{"compound": "Ba2CN2Cl2", "space_group": "C2/m", "method": "r2SCAN", "ΔH_f [eV atom⁻¹]": -1.86}
{"compound": "InMn", "space_group": "P6/mmm", "system": "uniaxial [11-20] strain of +2%, laterally clamped", "method": "SevenNet-0 (machine-learned potential)", "wavenumber of the lowest-lying optical phonon at the Brillouin zone centre (negative if imaginary) [cm⁻¹]": 45.67}
{"compound": "a-Sn0.49Ga0.4In0.11O1.745", "method": "r2SCAN+rVV10", "remark": "a learned potential made the glass", "electronic dielectric constant": 4.06, "static dielectric constant": 13.8}
{"compound": "AlCuCaGe2", "space_group": "I-4m2", "method": "r2SCAN", "cell volume per atom [Å³ per atom]": 18.5}